Computed values

[PET-OMat-S (machine-learned potential)] Mg3ZrAu4 [Im-3m]: cell volume V (Z = 2) = 301.3 Å³
[GFN1-xTB (tight binding)] Al2PAs [Pmn21]: cell volume V = 171.6 Å³, number of formula units Z = 2, volume per atom = 21.46 Å³